DFT results

1. TaNb2C3 (space group Immm): r²SCAN shear modulus of elasticity 221 GPa, Young modulus 540 GPa
2. niobium diselenide (space group P63/mmc, #194): GGA-PBEsol shear modulus of elasticity 30 GPa, Young modulus 74 GPa
3. C16H12CdN10O6 (space group P-1, #2): r2SCAN+rVV10 shear modulus of elasticity 6.7 GPa, Young modulus 17.7 GPa, Poisson's ratio 0.33, mass density 1.94 g cm⁻³, K 14.3 GPa, universal anisotropy 5.8
4. rhombohedral BiAlO3 (space group R3c, #161): r²SCAN shear modulus of elasticity 71.8 GPa, Young modulus 183 GPa, Poisson's ratio 0.27, mass density 8.47 g cm⁻³, K 130 GPa, universal anisotropy 2.8; vs experiment: density 8.201 g/cm³ (perovskite, from unit-cell volume)
5. MgZr4O9 (space group C2/m): r²SCAN shear modulus of elasticity 75.2 GPa, Young modulus 197 GPa, Poisson's ratio 0.31, mass density 5.36 g cm⁻³, K 169 GPa, universal anisotropy 0.67
6. ScFe15Pt40 (space group P1, #1): r²SCAN shear modulus of elasticity 67 GPa, Young modulus 183 GPa
7. Na3GaAs2 (space group Ibam, #72): r2SCAN+rVV10 shear modulus of elasticity 10.5 GPa, Young modulus 26.8 GPa, Poisson's ratio 0.28, mass density 3.37 g cm⁻³, K 14.5 GPa, universal anisotropy 5.9
8. Sr2Bi2Se5 (space group P-3m1, #164): r2SCAN+rVV10 shear modulus of elasticity 23 GPa, Young modulus 58 GPa
9. ScPdSi (space group P-62m, #189): r²SCAN shear modulus of elasticity 71.9 GPa, Young modulus 184 GPa, Poisson's ratio 0.28, mass density 6.08 g cm⁻³, K 141 GPa, universal anisotropy 0.31
10. ordered Fe2Ga0.5Al2.5 (space group Pmmm, #47): r²SCAN shear modulus of elasticity 74.9 GPa, Young modulus 184 GPa, Poisson's ratio 0.23, mass density 5.49 g cm⁻³, K 110 GPa, universal anisotropy 1.8
11. MgFe3(PO4)3 (space group P1, #1): r2SCAN+U shear modulus of elasticity 16.5 GPa, Young modulus 39.8 GPa, Poisson's ratio 0.20, mass density 3.04 g cm⁻³, K 12.9 GPa, universal anisotropy 5.3
12. Ni6AlGe (space group P4/mmm, #123): r²SCAN shear modulus of elasticity 104 GPa, Young modulus 267 GPa, Poisson's ratio 0.29, mass density 8.53 g cm⁻³, K 210 GPa, universal anisotropy 0.48
13. La2IrAuC (space group P4/mmm): r²SCAN shear modulus of elasticity 43.0 GPa, Young modulus 114 GPa, Poisson's ratio 0.32, mass density 10.1 g cm⁻³, K 102 GPa, universal anisotropy 3.1
14. MnCr6VTe12 (space group P312, #149): r²SCAN shear modulus of elasticity 27 GPa, Young modulus 68 GPa
15. DyTl (space group Pm-3m): r²SCAN shear modulus of elasticity 19.6 GPa, Young modulus 53.2 GPa, Poisson's ratio 0.36, mass density 11.4 g cm⁻³, K 61.9 GPa, universal anisotropy 3.2
16. NbS2Cl2 (space group C2/m, #12): r2SCAN+rVV10 shear modulus of elasticity 19 GPa, Young modulus 47 GPa